crystal; symmetry; functional; calculated onset–gap separation (E_onset − E_gap) [eV]; direct-transition absorption onset at α = 10 × 10⁴ cm⁻¹ [eV]; direct absorption coefficient at 589 nm [per μm]; ideal solar conversion efficiency of a 0.5 micron thick PV cell without phonon-assisted absorption [%]
tetragonal Hg2TlLiS4; I-42m, tetragonal; r2SCAN+rVV10 shifted to the HSE06 gap; 0.03; 2.36; 8.1; 32.3